Ba2MgAl3Ge4 (C222), Pb-for-Al substitution (5-fold site), substitution level 1/9
functional: HISS
density of states within about 0.4 eV of the Fermi level: 0.237 states/eV per atom

Hf2ZnSb3 (P-4m2)
functional: r2SCAN
mean Bader basin volume (Hf): 15.5 Å³
mean Bader basin volume (Zn): 16.7 Å³
mean Bader basin volume (Sb): 28.3 Å³

Bi2ScRhO6 (P21/c)
functional: r2SCAN
energy above hull: 35 meV/atom
cohesive energy: 4.91 eV/atom
density: 8.74 g/cm³
formation energy with spin-orbit coupling: -1.706 eV/atom

Gd2OsB6 (Pbam)
functional: r2SCAN
sizes of spin moments (with spin-orbit coupling, Gd): 6.93 μB
net spin moment (with spin-orbit coupling): 13.97 μB per formula unit

ScZr2Ni2 (C2/m)
functional: r2SCAN
states at the Fermi level per eV per atom of its element (Sc 3d): 0.64
states at the Fermi level per eV per atom of its element (Zr 4d): 0.81
states at the Fermi level per eV per atom of its element (Ni 3d): 0.25

TiMo2In (P4/nmm)
functional: r2SCAN
formation energy: -0.1 eV/atom

W2MoSe4S2 (P3m1)
functional: r²SCAN+rVV10 and r²SCAN
hole Frohlich coupling: 0.021
hole polaron binding: 0.74 meV
hole polaron mass: 0.88 m_e

CrMn2Ni (P4/mmm)
functional: r2SCAN
mean interband ε2 from 800 to 2500 nm: 21

Nb3Sb(PO4)6 (Pc)
functional: r2SCAN
hole mass (at 6° from c): 5.8 m_e
hole mass (along b): 7.0 m_e
hole mass (at 6° from the normal to the bc plane): 9.0 m_e

ilmenite zinc metastannate, T = 600 K
functional: r2SCAN
frequency below which heat is carried (50%): 62 cm-1
frequency below which heat is carried (90%): 194 cm-1

C32H28F6N8O4Zn (P-1), Cl-for-F substitution, Wyckoff position 2i (0.5, 1.0, 0.66)
functional: r²SCAN+rVV10 with HSE06 band edges
transition level above valence band (0/-1): 4.28 eV
transition level below conduction band (0/-1): 0.99 eV
transition level above valence band (-1/-2): 4.83 eV

Rh2Pd3Bi4 (Cmcm)
functional: r²SCAN+rVV10
density: 12.28 g/cm³
energy above competing phases: 18 meV/atom
cohesive energy: 4.14 eV/atom
states at Fermi level: 0.55 per eV per atom

Ba2MgGe2O7 (P-421m)
functional: HSE06
computed band gap: 5.5 eV

NaNpO3 (Cc)
functional: r²SCAN+U
volume: 14 Å³/atom

NbMoSi2C4 (P3m1), at 4 GPa
functional: HSE06
computed band gap: 0.0 eV

B3 beryllium telluride, interstitial H atom
functional: the study of a defect in HSE06 (with r²SCAN+rVV10's lattice and size correction)
defect's donor level by HSE06, below the conduction-band bottom: 1.79 eV
defect's acceptor level by HSE06, above the valence-band top: 0.88 eV
defect's deepest level by HSE06, from the nearer band edge: 0.88 eV
formation energy of interstitial H⁺ at the valence-band top, from H2 gas, by HSE06: 1.55 eV

K3NpO4(O2) (P21/c), at 300 K
functional: r2SCAN
cubic forces at classical thermal displacements percent of harmonic: 18
four phonon percent of heat carrying phonons scattering: 18
tunnelling percent of conductivity: 20

Ba2Cu2Te2S (C2/m)
functional: r²SCAN+rVV10
bulk over shear modulus: 2.04
longitudinal sound speed: 3.58 km/s
transverse sound speed: 1.95 km/s
mean sound speed: 2.17 km/s
Debye temperature: 215 K
minimum lattice thermal conductivity: 0.46 W/(m K)

Eu2Fe2Ge2C (C2/m)
functional: r2SCAN
formation energy: -0.4 eV/atom

KMo2O2Cl7(010) surface (C2/c), Cl (out of KCl3) termination above O2Cl2, 2 Mo, 2 Cl, KCl2 (out of KCl3) and KCl3
functional: r²SCAN+U+rVV10
moment within spheres of topmost atoms (Mo): 0.40 μB

germanium(IV) sulfate (Ge(SO4)2) (C2/m)
functional: r²SCAN+rVV10
volume: 12 Å³/atom

CaNi2F6 (P-31m)
functional: r²SCAN+U
isochoric specific heat at 298 K: 0.702 J/(g K)

SiGe(110)/ZnGeP2(110) junction
functional: r²SCAN+rVV10
work of separation: 2.55 J/m²
shortest distance across: 2.25 Å
interface dipole: 0.08 eV

Ta3NbW4 (Pmmm)
functional: r2SCAN
elastic constant (C44): 91.5 GPa
elastic constant (C55): 63.0 GPa
elastic constant (C66): 61.9 GPa